Simulation summary

Compound  Space group  Theory  Remark  Result
tetragonal AgCaLaY  P4mm  DFT-PBEsol  -  cell volume (Z = 1) 117.5 Å³
orthorhombic NiPt4V  Cmmm  DFT-r2SCAN  -  unit cell volume (Z = 2) 169.3 Å³
rhombohedral MnPtS2  R-3m  DFT-r2SCAN  doubtful: it relaxed to a cell whose proportions differ from the given one's by over 8%  unit cell volume (hexagonal axes, Z = 3) 209.1 Å³
tetragonal Ag3AuIn8  I4122  PET-MAD-S 1.6 (machine-learned potential)  -  conventional cell volume 1081 Å³; number of formula units Z 4
monoclinic Br2ClHRb4  P2/m  DFT-r2SCAN  -  volume of the unit cell (Z = 1) 296.6 Å³
cubic AgCr4InSe8  F-43m  MACE-MPA-0 (machine-learned potential)  -  unit-cell volume 1274 Å³; number of atoms in the cell 56
cubic CdHg3Te4  P-43m  RPBE  -  cell volume V 307.3 Å³; number of formula units Z 1
monoclinic Hf2Mg3Sb8SrZr2  C2/m  DFT-PBEsol  -  cell volume V (Z = 2) 832.1 Å³